Calculations on hexagonal Cs2S (P6_3/mmc, hexagonal) with r2SCAN+rVV10 yield a theoretical Eg of 2.72 eV.
Calculations on a film of R32 Ni3Se2(01-12) on P2_1/m TiS3(001) with r2SCAN+rVV10 yield a smallest cross-interface atomic separation of 3.46 angstrom and an interface dipole (ID) of -0.21 eV.
Calculations on orthorhombic BaB4S7 (Pmn2_1, orthorhombic) with r²SCAN yield a maximum polar LO phonon wavenumber of 784 cm⁻¹.
Calculations on SrZnF4 (P21/c) with r²SCAN yield an elastic tensor component C11 of 119 GPa, an elastic tensor component C12 of 70.0 GPa, an elastic tensor component C13 of 52.2 GPa, an elastic tensor component C22 of 134 GPa, an elastic tensor component C23 of 67.8 GPa and an elastic tensor component C33 of 110 GPa.
With r²SCAN, we obtain for CaNiCuSi (R3m) an interband part of Im ε(ω) at a photon energy of 0.5 eV of 66, an interband part of Im ε(ω) at a photon energy of 0.75 eV of 25, an interband part of Im ε(ω) at a photon energy of 1 eV of 11, an interband part of Im ε(ω) at a photon energy of 1.25 eV of 7.9, an interband part of Im ε(ω) at a photon energy of 1.5 eV of 11 and an interband part of Im ε(ω) at a photon energy of 2 eV of 8.1.
With r²SCAN, we obtain for amorphous HfO2 deposited on Ga2AsSb (remark: a learned potential made the glass; this method failed its lab check) an insulator density of 8.912 g/cm³ and a high-frequency dielectric constant of the insulator of 4.128.
Calculations on tetragonal TaAuPtPd (I-4m2, tetragonal) with SevenNet-0 (machine-learned potential) yield an average volume per atom of 16.2 A^3/atom.
With HSE06, we obtain for tetragonal VNbWRu3 (P4mm, tetragonal) an electronic DOS in a window of about ±0.2 eV centered on the Fermi energy of 0.555 states/eV per atom.